First-principles data

YAG (Y3Al5O12) [Ia-3d], Ta on Y's site by hybrid DFT (HSE06) -> no-phonon line energy for hole trapping by the defect in charge state +1 3.47 eV, Franck–Condon relaxation energy on hole trapping by the +1 charge state 0.97 eV, average phonon energy for hole capture in charge state +1 79 meV, Huang–Rhys factor (lower bound) for hole capture in the +1 charge state 12.3, classical hole capture barrier from the configuration coordinate diagram (initial charge +1) 1.60 eV, emission maximum assuming radiative hole capture by a center of charge +1 2.50 eV
CrFe2Rh [I4/mmm] by DFT (LDA) (remark: doubtful) -> magnetic moment 0.39 μ_B/atom